With r2SCAN+rVV10, we obtain for a small hole polaron in Hg$_{3}$CdS$_{4}$ (space group #121) (remark: no self-trapped carrier was found) an energy gain of the trapped state over the delocalized state of 0.00 eV.
Calculations on Sr8AgGa2 (space group Cm) with r2SCAN yield an Ag 4d electron count per atom (filled states) of 9.9, an Ag 4d-band center vs. E$_{F}$ (occupied states) of -4.87 eV, a Ga 4s electron count per atom (filled states) of 1.7, a Ga 4s-band center vs. E$_{F}$ (occupied states) of -5.63 eV, a Ga 4p electron count per atom (filled states) of 3.6 and a Ga 4p-band center vs. E$_{F}$ (occupied states) of -0.92 eV.
Calculations on K$_{3}$Pt$_{2}$S$_{4}$ (space group #63) with r2SCAN+rVV10 yield a Pt 5d PDOS at E$_{F}$ (states/eV/Pt atom) of 0.71 and a S 3p PDOS at E$_{F}$ (states/eV/S atom) of 0.52.
With r2SCAN, we obtain for MgAl$_{2}$TeS$_{6}$ (space group #15) (T = 300 K) an a-axis κ$_{ph}$ within one 100 nm crystallite of 1.7 W m-1 K-1, a b-axis κ$_{ph}$ within one 100 nm crystallite of 1.4 W m-1 K-1 and a lattice contribution to the thermal conductivity along c within one grain of size 100 nm of 2.5 W m-1 K-1.
Calculations on Li$_{4}$Ag$_{3}$SrF$_{12}$ (space group #204) with r2SCAN yield a μ$_{0M}$ of 0.16 T.
With r2SCAN, we obtain for SnPb$_{2}$Si$_{5}$ (space group #8) a mean density of states in a window of roughly ±0.4 eV centred on E$_{F}$ of 0.073 states/eV per atom, a max. Γ phonon freq. (computed cell) of 476.6 cm-1 and an energy of mixing ΔE$_{mix}$ (reference states: Sn$_{3}$Si$_{5}$ and Pb$_{3}$Si$_{5}$, both in space group Cm) of 0.689 meV/atom.
Calculations on the (11-20) surface of SrLaZn$_{2}$Si$_{2}$ (space group #164) (6.3 Å thick film) with PBEsol yield a mean density of states in a window of roughly ±0.2 eV centred on E$_{F}$ of 0.632 states/eV per atom.
Calculations on SrCaCdGa (space group #216) with r2SCAN yield a calculated E$_{g}$ of 0.00 eV.
With PBEsol, we obtain for K$_{2}$AuCuSe$_{2}$ (space group #12) a softest optical mode frequency at q = 0 (negative if unstable) of 23.06 cm-1, an average ε$_{∞}$ of 5.706 and an orientationally averaged refractive index in the long-wavelength limit of 2.389.
With r2SCAN, we obtain for Mg$_{2}$PdSn$_{2}$ (space group #12) a R at λ = 450 nm of 60 %, a R at λ = 550 nm of 58 %, a R at λ = 633 nm of 57 % and a R at λ = 650 nm of 56 %.
With r2SCAN, we obtain for Ti$_{6}$ON$_{2}$ (space group #162) a DOS(E$_{F}$) of 0.67 per eV per atom.
Calculations on negative charge carriers (e⁻) in AuSiP (space group #160) with HSE06 with spin–orbit coupling yield a thermoelectric power (TEP) at 900 K with doping of 1e+18 per cubic centimetre of -555 μV K⁻¹, a thermoelectric power (TEP) at 900 K with doping of 1e+19 per cubic centimetre of -361 μV K⁻¹ and a thermoelectric power (TEP) at 900 K with doping of 1e+20 per cubic centimetre of -182 μV K⁻¹.